Formula, Symmetry, Functional, Remark, Result
MnBiS₂Br, "C2/m, No. 12", PET-OMat-S (machine-learned potential), not the ground state, conventional cell volume 480.5 Å³; number of formula units Z 4; volume per atom 24.03 Å³
LaPt₄Ga₆, "P-6m2, No. 187", r2SCAN+rVV10, -, conventional cell volume (Z = 1) 188.0 Å³
Zr₅CuBi₃, "P6₃/mcm, No. 193", DFT-r2SCAN, -, conventional cell volume 394.2 Å³; number of formula units Z 2
Fe4Co3Pt, Cmmm, PET-OMat-S (machine-learned potential), -, conventional cell volume 194.6 Å³; number of atoms in the cell 16